Q: What does r2SCAN give for the Ac-Tl-Al compound Ac<sub>5</sub>TlAl<sub>5</sub> (No. 187)?
A: The n(Ac 6d) per atom summed over filled states is 2.3, the barycentre of the filled part of the Ac 6d band referenced to the Fermi energy is -1.97 eV, the n(Ac 5f) per atom summed over filled states is 0.3, the barycentre of the filled part of the Ac 5f band referenced to the Fermi energy is -2.00 eV, the n(Tl 6s) per atom summed over filled states is 1.3 and the barycentre of the filled part of the Tl 6s band referenced to the Fermi energy is -6.44 eV.